First-principles data

When Ba2TlNbO6 (space group I4/m) is calculated with HSE06, the unit cell volume is 295.5 Å³ and the number of formula units Z is 2.
We ran PBE+D4 on Rb2S3 (space group Cmc2_1) and found that its unit cell volume is 604.8 Å³ and its number of formula units Z is 4.
We ran r²SCAN on SrLa7Cr4Ru4O24 (space group P1) and found that its unit cell volume (Z = 1) is 484.8 Å³.
When BeOsPb (space group I4mm) is calculated with MACE-MPA-0 (machine-learned potential), the volume of the unit cell (Z = 2) is 98.89 Å³.